Calculated properties

[r²SCAN+rVV10] C6H4Cl2CuN2 (space group P21/c): net magnetic moment μ = 0.07 μ_B/atom
[DFT (r2SCAN)] Ag3Cr3TiS8 (space group Cm): elastic tensor component C11 = 119 GPa, elastic tensor component C12 = 37.5 GPa, elastic tensor component C13 = 38.1 GPa, elastic tensor component C22 = 124 GPa, elastic tensor component C23 = 43.3 GPa, elastic tensor component C33 = 129 GPa
[hybrid DFT (HSE06)] Cu₃H₂Mo₂O₁₀ (space group No. 2): calculated band gap = 3.83 eV
[DFT (r2SCAN)] GeNiPd (space group No. 129): mass density = 9.75 g/cm³, decomposition energy ΔEd (compound minus competing phases) = -45 meV/atom, cohesive energy per atom = 4.65 eV/atom, D(EF) = 0.15 per eV per atom; vs experiment: density = 9.74 g/cm³ (PbFCl type, X-ray density, X-ray diffraction)
[r²SCAN+SOC] Ga2Se5 (space group I4/m), electrons: (S²σ/τ)_max at T = 300 K = 22 ×10¹⁰ W/(m K² s), (S²σ/τ)_max at T = 600 K = 52 ×10¹⁰ W/(m K² s), (S²σ/τ)_max at T = 900 K = 75 ×10¹⁰ W/(m K² s)
[MEAM (force field)] CoPd₃ (space group No. 123), -2% biaxial strain in the (001) plane: V/N = 13.6 Å³ per atom
[HISS] ordered In₀.₂Al₀.₈P₀.₄As₀.₆ (010) surface (space group No. 8), 6.0 Å film: surface ionisation energy = 6.13 eV
[r²SCAN+rVV10] NaTe₄Y₃ (space group No. 65): formation energy from the elements = -1.57 eV/atom
[DFT (r2SCAN)] ordered LaNiAs₀.₅P₀.₅ (space group No. 187): electronic density of states at the Fermi level N(EF) = 0.35 per eV per atom
[DFT (r2SCAN)] AgIrMg₄ (space group No. 12): ħω_p (intraband, unscreened) = 5.64 eV, smallest eigenvalue of the unscreened plasma frequency tensor = 4.95 eV, energy of the lowest plasmon mode = 10.73 eV, LSPR quality factor −ε′/ε″ (λ = 633 nm) = 0.38, absorptance averaged over the solar spectrum in the opaque limit = 35 %, visible light transmission (VLT) through a 10 nm film = 30 %
[DFT (r2SCAN)] PbFCl-type calcium hydride chloride (space group No. 129), at 600 K: a-axis lattice thermal conductivity = 2.9 W m⁻¹ K⁻¹, b-direction phonon thermal conductivity kph = 2.9 W m⁻¹ K⁻¹, κL along c = 1.6 W m⁻¹ K⁻¹
[DFT (r2SCAN)] BrF₂KPb (space group No. 63): main component Vzz of the EFG tensor at Br = 0.80 ×10²¹ V/m², ηQ(Br) = 0.27, absolute value of eQV_zz/h at the bromine nucleus = 5.97 MHz, highest pure quadrupole resonance frequency of bromine = 3.02 MHz, main component Vzz of the EFG tensor at F = 4.84 ×10²¹ V/m², ηQ(F) = 0.61
[hybrid DFT (HSE06)] LiRuZn₂ (space group No. 225): lowest Γ-point phonon frequency excluding acoustic modes (imaginary reported as negative) = 177.4 1/cm
[DFT (r2SCAN)] BiGa₄Sb₃ (210) surface (space group No. 215): γ_surf = 0.66 J m-2
[r²SCAN with HSE06 band edges] AlGaN₂(0001̄) contacted by Ru (remark: this method failed its lab check): n-SBH = 2.27 eV, p-SBH = 1.91 eV
[DFT (r2SCAN)] IrPt₁₂Rh₃ (space group No. 123): density of states at the Fermi level with spin-orbit coupling = 1.54 per eV per atom, E_coh (SOC) = 5.24 eV/atom
[DFT (r2SCAN)] Hf3Al2B4 (space group R32), +0.8% uniaxial strain along [1-100]: near-Fermi-level density of states (DOS, window half-width ≈ 0.2 eV) = 0.126 states/eV per atom, strain-induced change in total energy = 0.747 meV/atom, uniaxial normal stress (compression negative) = 2.353 GPa
[r²SCAN+rVV10] Mo2TeSe3 (space group P-6m2), at 300 K: frequency below which phonons contribute 50% of κL = 64 1/cm, frequency below which phonons contribute 90% of κL = 120 1/cm
[HSE06 with r²SCAN's spin-orbit shift] monolayer WTeS stacked on monolayer SnSe: calculated Eg(bottom layer) = 1.51 eV, calculated Eg(top layer) = 1.65 eV
[DFT (r2SCAN)] O₅PaPbV (space group No. 15): average QTAIM atomic volume of Pb = 23.3 Å3, average QTAIM atomic volume of Pa = 15.8 Å3, average QTAIM atomic volume of V = 9.8 Å3, average QTAIM atomic volume of O = 16.1 Å3
[r²SCAN+rVV10] Br₄GeLi₂ (space group No. 43): DOS effective mass md* of the conduction band = 0.99 m0, conduction-band effective DOS at 300 K = 2.5e+19 cm^-3, gap to the next-higher conduction band = 0.05 eV, effective mass of a hole (m*h) = 1.3 m0, effective hole mass for density of states calculations = 2.0 m0, effective valence band density of states (300 K) = 7e+19 cm^-3
[DFT-PBEsol] Fr2PtH2 (space group I4/mmm), (100) surface, 4.4 Å film: conduction band minimum below the vacuum level = 1.28 eV
[DFT (r2SCAN)] Ba₂YRu₀.₇₅Ir₀.₂₅O₆ (space group No. 225), disordered solid solution: V/N = 14.6 Å³ per atom
[DFT (r2SCAN)] eta-Nb₃Ni₂Si: absolute value of eQV_zz/h at the nickel nucleus = 2.97 MHz, highest pure quadrupole resonance frequency of nickel = 1.48 MHz, main component Vzz of the EFG tensor at Si = 0.79 ×10²¹ V/m², ηQ(Si) = 0.00
[WC] β1-AlCu₃, -0.75% biaxial strain in the (110) plane: V/N = 11.9 Å³ per atom
[r²SCAN+rVV10] h-BN (space group P63/mmc), at 600 K: phononic part of the thermal conductivity = 120 W m⁻¹ K⁻¹, lattice contribution to thermal conductivity in the isotopically pure limit = 140 W m⁻¹ K⁻¹, lattice thermal conductivity at a grain size of 100 nm = 89 W m⁻¹ K⁻¹, thermal diffusivity of the lattice = 37 mm²/s, isochoric heat capacity per unit volume = 3.30 MJ/(m³ K), specific-heat-weighted anharmonic phonon linewidth in percent of frequency = 0.93
[r²SCAN+rVV10] BaSrAg2Bi2 (space group P-3m1): density of states at the Fermi level with spin-orbit coupling = 0.011 per eV per atom
[r²SCAN with HSE06 band edges] aluminum orthotantalate (AlTaO₄) (space group No. 109), O-site Cl, site 8b at 0 0.2 0.25 (remark: further charges may be stable): number of unpaired electrons per defect of charge +1 = 0.00, number of unpaired electrons per defect of charge 0 = 1
[DFT (r2SCAN)] Au₃Cu₄Pt (space group No. 139): main component Vzz of the EFG tensor at Cu = 1.16 ×10²¹ V/m², ηQ(Cu) = 0.42, absolute value of eQV_zz/h at the copper nucleus = 6.17 MHz, highest pure quadrupole resonance frequency of copper = 3.18 MHz
[PET-OMat-S (machine-learned potential)] HfPbPd (space group No. 216): lowest Γ-point phonon frequency excluding acoustic modes (imaginary reported as negative) = 120.2 1/cm, lattice thermal conductivity (κxx + κyy + κzz)/3 at 300 K = 7.933 W m⁻¹ K⁻¹, κl,avg (300 K, no isotope scattering) = 7.983 W m⁻¹ K⁻¹
[DFT (r2SCAN)] ordered Ba₀.₅Ca₀.₅Mg₃ (space group No. 38): orbital-resolved DOS at EF for Ba 5d (eV⁻¹ per Ba atom) = 1.41, orbital-resolved DOS at EF for Ca 3d (eV⁻¹ per Ca atom) = 0.72
[r²SCAN+U] SrCo(SeO4)2 (space group R-3): main component Vzz of the EFG tensor at Sr = 1.10 ×10²¹ V/m², ηQ(Sr) = 0.00, absolute value of eQV_zz/h at the strontium nucleus = 8.10 MHz, highest pure quadrupole resonance frequency of strontium = 1.35 MHz, main component Vzz of the EFG tensor at Co = 9.37 ×10²¹ V/m², ηQ(Co) = 0.00